First-principles data

Al<sub>0.25</sub>Ga<sub>0.75</sub>N on (0001) GaN with P substitution for N at the interface, incorporated dose: 0.71x10^14 at/cm2 | DFT (r2SCAN) | segregation energy (from the interior of GaN): -0.02 eV | segregation energy (from the interior of Al0.25Ga0.75N): -0.31 eV | shift of the band offsets (Al0.25Ga0.75N less GaN): -0.05 eV
Bi in place of Si at the interface of NiSi2(111) on Si(111), type B, 0.49×10¹⁴ per cm² | DFT (r2SCAN) (remark: a nearly equal site gives another shift; an idealized interface; this method failed its lab check) | segregation energy (from the interior of Si): -0.45 eV | segregation energy (from the interior of NiSi2): -1.83 eV | shift of the electron barrier (doped less clean): -0.14 eV